{"formula": "thallium gallium fluoride (TlGaF₆)", "sg": "R3̄", "case": "Al_Ga defect, 1 in 4", "xc": "DFT (PBEsol)", "substitution energy E_sub [eV]": -3.59}
{"formula": "SnGe4Se2Te3", "sg": "R3m", "case": "Sb substituting for Se (site 1 of 2), 1 in 8", "xc": "vdW-DF-cx", "remark": "doubtful: it includes the strain energy of another functional's geometry", "substitution energy E_sub [eV]": 0.80}
{"formula": "Cs₂CaCl₂I₂", "sg": "I4/mmm", "case": "Te_I defect, 1 in 10", "xc": "r²SCAN+D3(BJ)", "substitution energy E_sub [eV]": 2.88}
{"formula": "zinc-blende ZnS", "case": "Si_Zn defect, 1 in 16", "xc": "r²SCAN+rVV10", "substitution energy E_sub [eV]": 3.58}
{"formula": "intermetallic Mg₆LaIn₂", "sg": "P4/mmm", "case": "Ga_In defect, 1 in 8", "xc": "PET-OMat-S (machine-learned potential)", "substitution energy E_sub [eV]": -0.25}
{"formula": "intermetallic Ti₆Rh₇Al₁₆", "sg": "Fm3̄m", "case": "Ge_Al defect (9-fold site), 1 in 16", "xc": "rev-vdW-DF2", "remark": "doubtful: it includes the strain energy of another functional's geometry", "substitution energy E_sub [eV]": 0.16}
{"formula": "iron thallium sulfide (Fe₂TlS₂)", "sg": "I4/mmm", "case": "Co_Fe defect, 1 in 10", "xc": "PET-OMat-S (machine-learned potential)", "substitution energy E_sub [eV]": 0.05}
{"formula": "barium tin germanide (BaSn₂Ge₂)", "sg": "I4/mmm", "case": "Ca_Ba defect, 1 in 5", "xc": "r²SCAN+SOC", "remark": "doubtful", "substitution energy E_sub [eV]": 1.06}
{"formula": "intermetallic AuCu₅Sn₄Bi₂", "sg": "P3m1", "case": "Sb_Bi defect (next to 6 Cu), 1 in 6", "xc": "optPBE-vdW", "substitution energy E_sub [eV]": -0.22}
{"formula": "zinc-blende GaSb", "sg": "F4̄3m", "case": "W_Ga defect, 1 in 16", "xc": "DFT-LDA", "remark": "doubtful: it includes the strain energy of another functional's geometry", "substitution energy E_sub [eV]": 4.07}
{"formula": "yttrium scandium indium nitride (YSc₄InN₆)", "sg": "P3m1", "case": "Zr_Sc defect (site 3 of 4), 1 in 12", "xc": "PET-MAD-S 1.6+D3(BJ) (machine-learned potential)", "substitution energy E_sub [eV]": -0.06}
{"formula": "chalcopyrite CuGaS₂", "case": "I_S defect, 1 in 16", "xc": "DFT-LDA", "remark": "doubtful: it includes the strain energy of another functional's geometry", "substitution energy E_sub [eV]": 2.25}
{"formula": "cesium telluride (Cs₂Te₃)", "sg": "Immm", "case": "Se_Te defect (4-fold site), 1 in 21", "xc": "r²SCAN+rVV10", "substitution energy E_sub [eV]": 0.30}
{"formula": "TiMo₂Si₂C₅", "sg": "R3m", "case": "In_Ti defect, 1 in 4", "xc": "HSE06 hybrid DFT", "remark": "doubtful: it includes the strain energy of another functional's geometry", "substitution energy E_sub [eV]": 3.31}
{"formula": "YMnGeO₅", "sg": "P1̄", "case": "In_Ge defect, 1 in 4", "xc": "HSE06 hybrid DFT", "substitution energy E_sub [eV]": 2.61}
{"formula": "rhombohedral BaBiO₃", "sg": "R3̄", "case": "Se_Bi defect (site 2 of 2), 1 in 6", "xc": "HSE06 hybrid DFT", "remark": "doubtful: it includes the strain energy of another functional's geometry", "substitution energy E_sub [eV]": 1.07}